Computed values

r2SCAN meta-GGA run on tetragonal Sn₄AuIr₃Sr₂ (space group P-4m2) finished: absorptive part of the interband relative permittivity at 0.5 eV = 86, absorptive part of the interband relative permittivity at 0.75 eV = 59, absorptive part of the interband relative permittivity at 1 eV = 38, absorptive part of the interband relative permittivity at 1.25 eV = 25, absorptive part of the interband relative permittivity at 1.5 eV = 17, absorptive part of the interband relative permittivity at 2 eV = 12
r2SCAN meta-GGA run on RhSn (space group P213) finished: absorptive part of the interband relative permittivity at 3 eV = 13, absorptive part of the interband relative permittivity at 5 eV = 15
r2SCAN meta-GGA run on monoclinic ZnCu₃Pd (space group C2/m) finished: absorptive part of the interband relative permittivity at 0.5 eV = 43, absorptive part of the interband relative permittivity at 0.75 eV = 9.7, absorptive part of the interband relative permittivity at 1 eV = 16, absorptive part of the interband relative permittivity at 1.25 eV = 20, absorptive part of the interband relative permittivity at 1.5 eV = 13, absorptive part of the interband relative permittivity at 2 eV = 9.5
r2SCAN+rVV10 run on orthorhombic Bi₃Ca₂ (space group Immm) finished: absorptive part of the interband relative permittivity at 3 eV = 14, absorptive part of the interband relative permittivity at 5 eV = 6.9